Calculated properties

| Formula | Space group | Case | Method | Remark | Result |
|---|---|---|---|---|---|
| KNaPaCl6 | P-31c | - | HSE06 | - | theoretical smallest direct gap 3.48 eV |
| KOs2O6 | Fd-3m | - | BLYP | - | ΔH_f -1.34 eV atom⁻¹ |
| RbYVCl6 | P-31c | - | r²SCAN+U+rVV10 | - | effective mass of holes in the a–b plane 50 m_e |
| monoclinic osmium germanide OsGe2 | C2/m | - | LDA | - | magnetic moment 0.00 μB/atom |
| monoclinic manganese iron fluoride MnFeF5 | C2/c | - | r²SCAN+U | - | mean atomic volume 13.2 Å³/atom |
| orthorhombic cesium rubidium nickel oxide CsRbNiO2 | Cmcm | - | HSE06 | - | max. Γ phonon freq. (computed cell) 841.5 cm^-1; largest single-site spin moment (m_max) 1.461 μ_B; mixing enthalpy with respect to I4/mmm Cs2NiO2 and I4/mmm Rb2NiO2 7.407 meV atom⁻¹ |
| KAg2InCl6 | R3 | - | r²SCAN+rVV10 | - | electron DOS mass m_de 0.43 m_e; N_C (300 K) 7.2e+18 cm^-3; CB1–CB2 separation 1.74 eV; hole eff. mass 2.4 m_e; hole DOS mass m_dh 9.7 m_e; valence-band effective DOS at 300 K 7.6e+20 cm^-3 |
| triclinic intermetallic Fe5Co | P-1 | - | r²SCAN | - | mean Bader basin volume V_Bader of Fe 11.5 Å^3; mean Bader basin volume V_Bader of Co 11.8 Å^3 |
| orthorhombic intermetallic EuTl2Sn | Cmcm | - | r²SCAN | - | magnetic moment 0.00 μB/atom |
| NASICON-type NaSn2(PO4)3 | R-3c | substitutional chromium impurity at the tin site, in the growth limit that most favours this defect | r²SCAN with HSE06 band edges | - | formation energy at the VBM for charge state 0 0.86 eV; formation energy at the VBM for charge state -1 3.00 eV |
| film of cubic InP(111)B on rhombohedral RbNdSe2(0001) | - | - | r²SCAN+rVV10 with HSE06 band edges | 4f levels left out | valence-band edge of the film above that of the substrate 0.20 eV; conduction-band edge of the film above that of the substrate -0.93 eV |
| monoclinic Y2Cr4Ge3C3 | C2/c | - | r²SCAN | - | C 2p orbital occupancy per atom 3.3; centroid of the occupied C 2p PDOS (E_F = 0) -3.80 eV |